DFT results

r²SCAN predicts that doubly substituted Ni3Sb (Ni → Ag at 4 of 18 Ni sites, Sb → Zn at 1 of 6 Sb sites) (remark: it fails the test of stability) has a volume change relative to the constituent elements of -15.4 %, a formation enthalpy of 0.00598 eV/atom and an energy relative to competing phases of 0.13 eV/atom.
r²SCAN predicts that crystalline CoGa3 has a volume change relative to the constituent elements of -10.42 %, a formation enthalpy of -75.08 kJ/mol and an energy relative to competing phases of -39.56 kJ/mol.
r²SCAN predicts that CoZn13 has a volume change relative to the constituent elements of -2.44 %, a formation enthalpy of -65.9 kJ/mol and an energy relative to competing phases of -22.1 kJ/mol.
r²SCAN gives crystalline Ni3Al4 a volume change relative to the constituent elements of -4.88 %, a formation enthalpy of -441.56 kJ/mol, an energy relative to competing phases of -1.75 kJ/mol, a Young's modulus of 249.800 GPa, a B0 of 154.0 GPa and a modulus of elasticity in shear of 101.600 GPa.